DFT-r2SCAN gives Ba6CoNi2Ge3 (space group Cm) (remark: another spin order may be lower) a magnetic moment of 2.78 μB per formula unit.
DFT-PBE gives CuPtTe3 (space group R3m) a net moment per formula unit of 0.00 μB.
DFT-PBEsol predicts that CrFe3O6 (space group R3) (remark: other calculations of this phase find no net moment) has a net moment of 1.90 μB/formula unit.
DFT-r2SCAN predicts that Ba2PdIrO6 (space group C2/m) has a magnetic moment of 0.00 μB/formula unit.
DFT-r2SCAN predicts that Cs3CoFeWN4 (space group P1) has a total spin moment of 0.00 μB per formula unit.
r²SCAN+rVV10 gives CuAu-ordered Ga2SbAs (space group P-4m2) a magnetic moment of 0.00 μB per formula unit.
DFT-PBEsol predicts that Fe2GeO5 (space group Pnma) has a magnetic moment per formula unit of 0.00 μB.
rev-vdW-DF2 predicts that Li3ScMo2Rh6 (space group Immm) has a magnetic moment per formula unit of 0.00 μB.
DFT-r2SCAN gives MoMn3Pd12 (space group P4/mmm) a net moment m per formula unit of 14.50 μB.
r²SCAN+U predicts that Sr6Co3FeO12 (space group C2) has a net moment m per formula unit of 13.00 μB.
DFT-r2SCAN predicts that Cu2SiO5 (space group P-1) has a net magnetic moment of 0.50 μB/formula unit.
DFT-r2SCAN gives NpN (space group P63mc) (remark: another spin order may be lower) a total spin moment per formula unit of 3.99 μB.